First-principles data

| Compound | Space group | Functional | Result |
|---|---|---|---|
| Ga2Al2Se3S | P3m1 | PBE+D3(BJ) | volume of the unit cell 379.6 Å³; number of formula units Z 2 |
| VAl4 | Im-3m | r2SCAN | volume of the unit cell (Z = 2) 198.6 Å³ |